DFT results

compound  space group  system  functional  result
Ir5Ga2Si  Pbam  -  r2SCAN  volume per atom 13.8 Å³ per atom
SrIn2N2  No. 194  (11-20) facet, film thickness 5.2 Å  r2SCAN+D3(BJ)+SOC  surface energy γ 1.47 J m-2